First-principles data

the RPA on formation and cohesion (on r2SCAN's orbitals) run on B3AsO6 (R3) finished: compound formation energy from RPA total energies = -2.26 eV atom⁻¹, RPA atomization energy per atom = 5.69 eV atom⁻¹
the RPA on formation and cohesion (on r2SCAN's orbitals) run on Ti3Si (P63/mmc) (remark: from hcp Ti) finished: compound formation energy from RPA total energies = -0.43 eV atom⁻¹